Calculated properties

Compound, Space group, Functional, Result
Pd4Ga3Si, "R3, rhombohedral", DFT (r2SCAN), average Pd Bader charge -0.55 e; average Ga Bader charge 0.56 e; average Si Bader charge 0.54 e
Ag5Rh2F12, "C2/m, monoclinic", DFT (r2SCAN), average Ag Bader charge 0.90 e; average Rh Bader charge 1.64 e; average F Bader charge -0.65 e
NpCo2, "R3m, rhombohedral", DFT (r2SCAN), average Np Bader charge 0.88 e; average Co Bader charge -0.44 e
C15H10N4, "P-1, triclinic", r2SCAN+rVV10, average C Bader charge 0.29 e; average N Bader charge -1.24 e